With r2SCAN meta-GGA, we obtain for WCo3 (space group I4/mmm) an optical reflectivity R at 450 nm of 62 %, an optical reflectivity R at 550 nm of 57 %, an optical reflectivity R at 633 nm of 58 % and an optical reflectivity R at 650 nm of 58 %.
With r²SCAN+rVV10, we obtain for triclinic TlIn2TaCl8 (space group P-1) a formation enthalpy of -1.3 eV atom⁻¹.
Calculations on tetragonal Tl2NiCl5 (space group P4/mmm) with HSE06 hybrid DFT yield a calculated min. direct gap of 1.11 eV and a calculated Eg^SOC of 1.08 eV.
With r²SCAN0, we obtain for PdPtF6 (space group R-3) a maximum local magnetic moment of 1.52 μ_B, a μ_0M_s of 0.22 T and a ferromagnetic stabilization energy relative to the lowest competing magnetic order of 2 meV per magnetic atom. In experiments on it, the saturation moment per atom is 0.212 μB (LiSbF6 type, 4.2 K, magnetization vs 1/H).
Calculations on Mg17GaAl11H (space group P1) (no spin) with r2SCAN meta-GGA yield a V/N of 19 Å3/atom.
With HSE06 hybrid DFT, we obtain for ThVO4 (space group Cmc21) a HSE06 Young's modulus of 203 GPa, a G_HSE06 of 80 GPa and a B of 146 GPa.
Calculations on tetragonal Y2TaPt9 (space group P4/mmm) with r2SCAN meta-GGA yield an ε′(633 nm) of 23 and an ε″(633 nm) of 32.
Calculations on monoclinic KNa2POS3 (space group Cm) with HSE06 hybrid DFT yield a formation enthalpy of -1.3 eV atom⁻¹.
Calculations on orthorhombic Gd3ScO6 (space group Cmc2_1) (at 600 kelvin) with r2SCAN meta-GGA yield a cubic force at classical thermal amplitudes (% of harmonic) of 21, a % of heat-carrying phonon scattering from 4ph processes of 13 and a Wigner coherence term as a percentage of total κL of 27.
Calculations on monoclinic Ag2Ni3Cl8 (space group C2/m) with r²SCAN+U shifted to the HSE06 gap yield a refractive index extrapolated to infinite wavelength of 1.92, an ion-clamped dielectric constant of 3.68, a RI at 589 nm of 1.97, a long-wavelength Δn of 0.016, a Δn(589 nm) of 0.020 and a V-number of 26.
With r2SCAN meta-GGA, we obtain for tetragonal Ta3Mo2Pt (space group P4/mmm) an interband part of Im ε(ω) at a photon energy of 0.5 eV of 64, an interband part of Im ε(ω) at a photon energy of 0.75 eV of 40, an interband part of Im ε(ω) at a photon energy of 1 eV of 42, an interband part of Im ε(ω) at a photon energy of 1.25 eV of 38, an interband part of Im ε(ω) at a photon energy of 1.5 eV of 41 and an interband part of Im ε(ω) at a photon energy of 2 eV of 39.
With r2SCAN meta-GGA, we obtain for rhombohedral Ag2NiCr3Se8 (space group R-3m) a square root of the per-axis mean-square displacement (MSD) of Ag at 0 K of 0.044 angstrom, a square root of the per-axis mean-square displacement (MSD) of Ni at 0 K of 0.042 angstrom, a square root of the per-axis mean-square displacement (MSD) of Cr at 0 K of 0.045 angstrom and a square root of the per-axis mean-square displacement (MSD) of Se at 0 K of 0.042 angstrom.
Calculations on mobile holes (h⁺) in monoclinic AgPS3 (space group C2/m) with HSE06+SOC yield a Seebeck coefficient α for a doping density of 1e+18/cm³ at 600 K of 754 μV/K, a Seebeck coefficient α for a doping density of 1e+19/cm³ at 600 K of 555 μV/K, a Seebeck coefficient α for a doping density of 1e+20/cm³ at 600 K of 357 μV/K and a Seebeck coefficient α for a doping density of 1e+21/cm³ at 600 K of 162 μV/K.
Calculations on orthorhombic Sr2Mg3Zn6 (space group Cmmm) with r2SCAN meta-GGA yield a plasma energy of 5.18 eV, an RMS Fermi velocity of 7.36 ×10⁵ m/s, a product of resistivity and mean free path of 14.5 ×10⁻¹⁶ Ω m², a minimum plasma energy ħω_p of 4.60 eV, a max. plasma freq. of 5.92 eV and a best-axis ρλ of 10.8 ×10⁻¹⁶ Ω m².
Calculations on tetragonal Ti2VPd (space group P4/mmm) with r2SCAN meta-GGA yield a modulus of rigidity of 54.0 GPa, an elastic modulus (E) of 143 GPa, a lateral contraction ratio ν of 0.33, a mass density of 6.84 g/cc, a K of 139 GPa and a Ranganathan–Ostoja-Starzewski anisotropy index of 0.46.
With r²SCAN+rVV10, we obtain for triclinic C18H18N2O8 (space group P-1) an EFG tensor eigenvalue Vzz for N of -7.33 ×10²¹ V/m², a nitrogen electric field gradient (EFG) asymmetry parameter of 0.21, a magnitude of CQ(N) of 3.62 MHz and a position of the highest-frequency peak in the nitrogen NQR spectrum of 2.91 MHz.